DFT results

Mg2HgZnTe2Se2 [Pmm2] / HSE06 hybrid DFT (remark: doubtful: it includes the strain energy of another functional's geometry) / energy of mixing from Mg2HgZnTe4 and Mg2HgZnSe4 in the Pmm2 structure: 19.39 meV/atom